Calculated properties

| Crystal | Symmetry | System | Theory | Remark | Result |
|---|---|---|---|---|---|
| SrInAlTe4 | P4/nbm, #125 | - | r²SCAN+rVV10 | - | energy above hull 0.0 meV/atom; cohesive energy 3.57 eV/atom; density 5.04 g/cm³; formation energy with spin-orbit coupling -0.943 eV/atom |
| Y2HfO5 | Pnma, #62 | - | DFT-r2SCAN | - | field gradient Vzz (Hf) -25.1 ×10²¹ V/m²; field gradient's asymmetry (Hf) 0.53; quadrupole coupling size (Hf) 2049 MHz; highest NQR line (Hf) 426 MHz |
| C22H24S2 | P-1, #2 | at 0.5 GPa | HSE06+D3 | - | calculated smallest direct gap 3.488 eV |
| Mg5Pt | P-62m, #189 | - | DFT-r2SCAN | - | permittivity at 633 nm (ε1) -10; permittivity at 633 nm (ε2) 28 |
| CuZnP2O7 | P-1, #2 | - | DFT-r2SCAN | - | mean on site force constant (Cu) 213 N/m; mean on site force constant (Zn) 146 N/m; mean on site force constant (P) 999 N/m; mean on site force constant (O) 367 N/m |
| V15Rh | Pm-3m, #221 | - | DFT-r2SCAN | - | states at the Fermi level 1.35 per eV per atom |
| Al6As5Sb | P-4m2, #115 | - | GFN1-xTB (tight binding) | without LO-TO splitting | highest zone-center phonon frequency 390 cm-1 |
| B-tantalum(V) oxide | C2/c, #15 | point defect F_i, in the growth that favours it most | r²SCAN with HSE06 band edges | - | formation energy with Fermi level at valence band top (charge +3) -1.51 eV; formation energy with Fermi level at valence band top (charge +2) -0.59 eV; formation energy with Fermi level at valence band top (charge 0) 3.54 eV; formation energy with Fermi level at valence band top (charge -1) 5.04 eV |
| HgZnTe2 | Pmn21 | - | r²SCAN+rVV10 | - | bulk over shear modulus 2.57; longitudinal sound speed 3.21 km/s; transverse sound speed 1.62 km/s; mean sound speed 1.82 km/s; Debye temperature 172 K; minimum lattice thermal conductivity 0.36 W/(m K) |
| Ba2TiSi2O8(110)/AlInN2(100) [wurtzite (11-20)] stack, lattice match 2 | - | - | r²SCAN+rVV10 with HSE06 band edges | - | valence offset (film less substrate) -1.41 eV; conduction offset (film less substrate) 1.94 eV |
| LaW2B6 | Immm | - | DFT-r2SCAN | - | volume 10.7 Å³/atom |
| Cd3ZnSe4 | P-43m, #215 | - | derived from AMSET without the carriers' screening of phonons (r²SCAN's bands fitted to HSE06's, with spin-orbit coupling), and from the phonons' Boltzmann equation (r²SCAN+rVV10) | - | peak figure of merit with electrons at 600 K for the lattice scaled from 300 K 0.1 |
| CsMn2F6 | Imma, #74 | - | DFT-HSE06 | - | calculated least direct gap 1.12 eV |
| manganese monouranate | Cmmm, #65 | - | r²SCAN+U | - | electron density of states mass 7.0 m_e; effective density of conduction states at 300 K 4.7e+20 per cm³; distance to the next conduction band of its spin 0.00 eV; distance to the conduction bottom of the other spin 0.10 eV; hole mass 1.3 m_e; hole density of states mass 1.7 m_e |
| TiRhGe | P6_3/mmc, #194 | - | PET-OMAD-S (machine-learned potential) | - | formation energy -0.79 eV/atom |
| HfTi2SiC4 | P3m1, #156 | point defect In_Ti (site 1 of 2), 1 in 8 | DFT-HSE06 | - | substitution energy 4.34 eV |